Simulation summary

According to r²SCAN+rVV10, a (100)-oriented PtSbSe surface in #198 has an E_vac − EF of 4.9 eV.
According to r2SCAN, a (0001)-oriented Ti₆Pb₂O surface in #164 (a half-occupied layer of O termination above Pb) has an E_vac − EF of 4.2 eV.
At the AM05 level, a (110)-oriented ordered Ba₀.₅Ca₀.₅Au surface in #123 (5.3 Å thick film) shows an E_vac − EF of 1.5 eV.
At the r2SCAN level, the (041) surface of Mg7In5 in Cmmm shows an E_vac − EF of 3.7 eV.
According to r2SCAN, a (101)-oriented Pt₅AgSi surface in #123 (Pt termination above Pt and AgSi) has an E_vac − EF of 5.0 eV.
According to r2SCAN, a (001)-oriented Ti₅Ru₆Sb surface in #71 (13.0 Å thick film) has an E_vac − EF of 4.7 eV.
At the r2SCAN level, the (111) surface of ZrCu5 in F-43m (ending in half a plane of Cu over 3 Cu) shows an E_vac − EF of 4.4 eV.
According to r2SCAN, a (010)-oriented La₂PtCu surface in #26 (a half-occupied layer of LaCu termination above LaPt) has an E_vac − EF of 2.7 eV.
At the r2SCAN level, a (110)-oriented Au₂In surface in #139 (Au₂In termination above Au₂In) shows an E_vac − EF of 4.7 eV.
At the r2SCAN level, the (110) surface of Sc6In2N in Fm-3m shows an E_vac − EF of 3.4 eV.
According to r2SCAN, a (100)-oriented SmRh₃C surface in #221 (SmRh termination above Rh₂C) has an E_vac − EF of 3.4 eV.
At the r2SCAN level, a (001)-oriented CuAs₂ surface in #14 (CuAs termination above As) shows an E_vac − EF of 4.7 eV.
At the r2SCAN level, the (010) surface of CrB-type YSi in Cmcm shows an E_vac − EF of 2.3 eV.
According to r2SCAN, the (111) surface of CdRuTe4 in P2/m has an E_vac − EF of 4.7 eV.
According to r2SCAN, a (0001)-oriented EuZnGe surface in #194 (ZnGe termination above Eu) has an E_vac − EF of 4.8 eV.
According to r2SCAN, a (100)-oriented V₃Cr₂GaSn₂ surface in #87 has an E_vac − EF of 4.1 eV.